Bi₂MgHfO₆ (R3); DFT-r2SCAN (remark: signs depend on the cell's orientation); optical-phonon contribution to the Pockels tensor element r33 10.3 pm/V; optical-phonon contribution to the Pockels tensor element r13 9.51 pm/V; optical-phonon contribution to the Pockels tensor element r51 9.29 pm/V; optical-phonon contribution to the Pockels tensor element r22 5.82 pm/V; optical-phonon contribution to the Pockels tensor element r11 3.50 pm/V; optical-phonon contribution to the Pockels tensor element r41 3.09 pm/V